DFT results

r2SCAN+U+rVV10 predicts that Mn3BrCl7 (P3m1) has a Mn 3d contribution to N(E$_F$) in states per eV per Mn atom of 0.84, a Br 4p contribution to N(E$_F$) in states per eV per Br atom of 0.23 and a Cl 3p contribution to N(E$_F$) in states per eV per Cl atom of 0.63.